Computed values

HBO2 [P21] by PBEsol -> net magnetic moment 0.00 μB per formula unit
Pb2InTe2I [Cmcm] by r²SCAN+rVV10 -> net magnetic moment 0.00 μB per formula unit
alpha-YAl3 by r2SCAN -> net magnetic moment 0.00 μB per formula unit
YMnFe [Imma] by r2SCAN -> net magnetic moment 0.00 μB per formula unit